Computed values

| formula | symmetry | experimental value | functional | remark | result |
|---|---|---|---|---|---|
| orthorhombic Ce3In5 | Cmcm | - | r2SCAN | - | density 7.27 g/cm³ |
| tetragonal La2SnSe | I41/amd | - | HSE06 | - | density 6.16 g/cm³; energy above competing phases 16 meV/atom |
| Rb7Er6IrS14 | R-3 | - | r2SCAN | - | density 5.14 g/cm³; energy above competing phases 46 meV/atom |
| Na2La2TaV3O12 | C2 | - | r2SCAN | - | density 6.12 g/cm³; energy above competing phases 31 meV/atom; cohesive energy 6.29 eV/atom |
| scheelite-type lead(II) molybdate | - | density 6.95 g/cm³ (X-ray density) | r2SCAN | - | density 6.79 g/cm³; energy above competing phases -87 meV/atom; cohesive energy 5.28 eV/atom |
| Si28.2Ba7.7Al6.8O23.5N33.8 glass | - | - | r²SCAN+rVV10 | a learned potential made the glass | density 3.53 g/cm³ |
| CoSbF6 | P21 | - | r²SCAN+U+rVV10 | - | density 4.50 g/cm³; energy above competing phases 32 meV/atom |
| triclinic AgBiSiSe4 | P1 | - | PBEsol | - | density 5.890 g/cm³; mean distance to the nearest neighbour 2.405 Å; lattice constant a 6.716 Å; lattice constant b 6.854 Å; lattice constant c 12.98 Å |
| AuSe2 | P-3m1 | - | optB86b-vdW | - | density 9.40 g/cm³; energy above competing phases 34 meV/atom; states at Fermi level 0.49 per eV per atom |
| La2Rh3AuAs4 | P-4m2 | - | r2SCAN | - | density 9.34 g/cm³ |
| orthorhombic CsErHgSe3 | Cmcm | - | HSEsol | - | density 6.76 g/cm³; energy above competing phases -13 meV/atom |
| SnAs4O12 | Pbcn | - | r2SCAN | - | density 3.68 g/cm³; energy above competing phases 86 meV/atom; cohesive energy 4.14 eV/atom |
| monoclinic MnAl2VTeSe4 | Pm | - | r2SCAN | - | density 4.60 g/cm³; energy above competing phases 47 meV/atom; cohesive energy 3.95 eV/atom |
| orthorhombic Co4Ni3 | Immm | - | r2SCAN | - | density 9.18 g/cm³ |
| trigonal Zr2Nb2C3Cl2 | P-3m1 | - | r²SCAN+rVV10 | - | density 5.93 g/cm³; energy above competing phases 61 meV/atom; cohesive energy 6.90 eV/atom; states at Fermi level 0.35 per eV per atom |
| tetragonal Ti4Zr2Co5Rh | I4/mmm | - | PBEsol | - | density 7.717 g/cm³; mean distance to the nearest neighbour 2.530 Å; lattice constant a 4.156 Å; lattice constant c 19.23 Å; mean distance from Co to its 4 nearest neighbours 2.474 Å; mean distance from Rh to its 4 nearest neighbours 2.613 Å |